DFT results

compound, symmetry, theory, remark, result
RbCrTeS, Cm, SCAN, another spin order may be lower, total magnetic moment 3.0 μB/formula unit
intermetallic Pt₂InSn₂, P6₃mc, r²SCAN, -, magnetic moment 0.00 μB/formula unit
indium chromium sulfide InCrS₂, P6₃/mmc, r²SCAN, the magnetic order is undecided, net moment 3.0 μB per formula unit
CF-type calcium monoaluminate, -, r²SCAN, -, total spin moment per formula unit 0.00 μB
zircon-type gadolinium orthovanadate, -, PBEsol+U+SOC, other calculations of this phase find no net moment, magnetic moment 6.96 μB per formula unit
tantalum vanadium oxide Ta₅V₇O₂₄, Pm, r²SCAN+U, the magnetic order is undecided, magnetic moment 0.00 μB per formula unit
C₁₄H₈Mn₂N₂O₁₀, P2₁/c, r²SCAN+rVV10, -, magnetic moment per formula unit 0.00 μB
PrIrSi, P4/nmm, HSE, other calculations of this phase find no net moment, total spin moment per formula unit 2.17 μB